According to PET-OMat-S (machine-learned potential), CrNbZn4 [F-43m] has a cell volume (24 atoms) of 348.7 Å³.
According to DFT-HSE06, SrLa2Te4 [I-42d] has a unit-cell volume (Z = 4) of 927.6 Å³ and a volume per atom of 33.13 Å³.
According to SCAN, marcasite-type FeSe2 [Pnnm] has a unit-cell volume of 98.38 Å³ and a number of formula units Z of 2.
According to DFT-r2SCAN, RbAlSi [P4/nmm] has a unit cell volume (6 atoms) of 162.6 Å³.
At the PET-OMat-S (machine-learned potential) level, Ge2Si [I4/mmm] shows a unit cell volume of 116.5 Å³ and a number of atoms in the cell of 6.
At the r2SCAN+rVV10 level, Ge4SiS6 [Cc] shows a volume of the unit cell of 1041 Å³ and a number of atoms in the cell of 44.
According to SOGGA, BaSr4SnS6 [C2/m] has a unit cell volume of 645.4 Å³ and a number of atoms in the cell of 24.
According to DFT-HSE06, AlGa2 [I4/mmm] has a unit cell volume (6 atoms) of 105.8 Å³ and a volume per atom of 17.63 Å³.